InSrBa2O (space group P4/mmm, No. 123) by DFT-PBEsol -> unit cell volume 151.5 Å³, number of atoms in the cell 5
AlGa5P6 (space group P3m1, No. 156) by DFT-PBE -> unit cell volume 250.5 Å³, number of atoms in the cell 12, volume per atom 20.87 Å³
LiSi2N3 (space group Pna21) by DFT-HSE06 -> unit cell volume (24 atoms) 228.7 Å³, volume per atom 9.530 Å³
Cd2GeSe4 (space group Fmm2, No. 42) by PET-OMAD-S (machine-learned potential) -> unit cell volume 774.0 Å³, number of formula units Z 4, volume per atom 27.64 Å³
Cu2SrBa (space group P4/mmm, No. 123) by rMS-RPBEl -> unit cell volume 117.5 Å³, number of formula units Z 1, volume per atom 29.38 Å³
hexagonal CdS by r2SCAN+D3(BJ) -> unit cell volume (Z = 2) 99.76 Å³, volume per atom 24.94 Å³
MoAs2S (space group P-1, No. 2) by DFT-r2SCAN -> unit cell volume 655.7 Å³, number of formula units Z 8
NdIrBr (space group R-3m) by rev-vdW-DF2 -> unit cell volume (hexagonal axes, Z = 6) 505.1 Å³
Rh2NbScAs2 (space group P21/m, No. 11) by DFT-PBEsol -> unit cell volume (12 atoms) 185.6 Å³, volume per atom 15.47 Å³
ThSr2Si2O8 (space group R-3m, No. 166) by r2SCAN+rVV10 -> unit cell volume (hexagonal axes) 489.8 Å³, number of atoms in the cell 39, volume per atom 12.56 Å³
Cd4PoTe3 (space group I-42m, No. 121) by r2SCAN+rVV10 -> unit cell volume 565.4 Å³, number of formula units Z 2
AlIn7P2Sb6 (space group Pm) by PET-OMat-S (machine-learned potential) -> unit cell volume 529.3 Å³, number of formula units Z 1, volume per atom 33.08 Å³
Zn2AuY3 (space group P-3m1, No. 164) by MACE-MPA-0 (machine-learned potential) -> unit cell volume (Z = 1) 139.1 Å³, volume per atom 23.19 Å³
Hf2N2IBr (space group P21/m, No. 11) by r2SCAN+D4 -> unit cell volume 240.7 Å³, number of formula units Z 2, volume per atom 20.06 Å³
AlB5P6 (space group Cm, No. 8) by PET-OMAD-S (machine-learned potential) -> unit cell volume 308.2 Å³, number of formula units Z 2
Pt (space group Fm-3m) by OFR2 -> unit cell volume (4 atoms) 60.49 Å³, volume per atom 15.12 Å³